First-principles data

We ran DFT-HSE06 on TlCaMnBr5 (space group C2/c) and found that its calculated direct gap Eg^dir is 4.89 eV and its calculated Eg (with SOC) is 4.55 eV.